Calculated properties

* tantalum beryllium boride Ta₂BeB₂ [P4/mbm, No. 127]: DFT (r2SCAN) net magnetization 0.00 Bohr magnetons per atom
* zinc silicon nitride [R3m, No. 160], ε_biax = +3% in the (11-20) plane: DFT (PBEsol) calculated electronic band gap 0.40 eV
* sphalerite zinc selenide, +2% (111) biaxial strain, out-of-plane dimension fixed: LAK strain energy per atom 10.34 meV/atom, mean in-plane stress (negative in compression) 3.014 GPa
* Th2Ru3Os3B2 [R-3m]: DFT (r2SCAN) calculated electronic band gap 0.00 eV
* ordered In₀.₅Ga₀.₅Se [P3m1, No. 156], 2D sheet, 1 ML: DFT-LDA cleavage energy Ecl 0.16 J/m^2
* CdTc₂O₇S [P3m1, No. 156]: an optimally tuned hybrid (PBE-based, with a spin-orbit correction) calculated band gap indirectness (E_dir − Eg) from the optimally tuned hybrid 0.04 eV
* α-germanium nitride, C at the N position (site 4 of 4), 1 in every 16 substituted: PBE+D3(BJ) calculated maximum bandgap in the neighbourhood of the Fermi energy 1.155 eV, calculated HOMO-LUMO energy gap ΔEHL 1.155 eV
* W2Se3S [P-6m2]: r²SCAN+D4 average electron effective mass 0.83 m_e
* lead fluoride [P-62m, No. 189]: hybrid DFT (HSE06) net magnetization 0.00 Bohr magnetons per atom
* ordered Sc₀.₅In₀.₅N [R3m, No. 160], under an applied pressure of 10 GPa: LDA (VWN) average electron effective mass 0.22 m_e
* strontium aluminum vanadium oxide Sr₂AlVO₆ [Fm-3m, No. 225]: r²SCAN+rVV10 E_form -3.19 eV/atom
* lanthanum rhodium telluride La₂Rh₅Te₃ [P-4m2, No. 115]: DFT (r2SCAN) E_form -0.78 eV/atom